First-principles data

Sn₂Ge₂SSe₂Te (space group Pmm2, #25) by r²SCAN → unit cell volume 211.5 Å³, number of formula units Z 1
In (space group R-3m) by PBEsol → unit cell volume (hexagonal axes, 3 atoms) 77.77 Å³
A15 trivanadium silicide by PBEsol → volume of the conventional unit cell 100.5 Å³, number of atoms in the cell 8
rock-salt sodium bromide by PET-OMAD-S+D3(BJ) (machine-learned potential) → unit cell volume (Z = 4) 196.2 Å³
VWGe₂Si₂ (space group P4/mmm, #123) by optB86b-vdW → cell volume (Z = 1) 84.88 Å³, volume per atom 14.15 Å³
calcium copper nickel phosphide (CaCuNiP₂) (space group I4̄m2, #119) by r²SCAN → volume of the conventional unit cell 146.3 Å³, number of formula units Z 2
silver indium tin antimonide (Ag₂InSnSb₂) (space group R3m, #160) by PET-OMat-S (machine-learned potential) → unit cell volume (hexagonal axes, Z = 3) 476.3 Å³
calcium magnesium silicide (space group P4/nmm, #129) by r²SCAN → volume of the unit cell (Z = 2) 139.8 Å³
Sr₂SbI (space group R3̄m, #166) by PET-OMat-S (machine-learned potential) → unit cell volume (hexagonal axes) 491.7 Å³, number of atoms in the cell 12
lanthanum stannate (space group Fd3̄m, #227) by HSE06 → cell volume (88 atoms) 1225 Å³
ytterbium iridium germanide (Yb₃Ir₄Ge₁₃) (space group Pm3̄n, #223) by r²SCAN → conventional cell volume 725.2 Å³, number of atoms in the cell 40
titanium phosphide (space group P6₃/mmc, #194) by PBE → cell volume V (Z = 2) 63.46 Å³